Simulation summary

MACE-MPA-0 (machine-learned potential) predicts that ζ′-Au$_5$Sn has a cell volume V (hexagonal axes) of 342.2 Å³ and a number of formula units Z of 3. r2SCAN+rVV10 gives CaSbF$_5$ (Cmcm, no. 63) a volume of the conventional unit cell of 378.6 Å³ and a number of atoms in the cell of 28.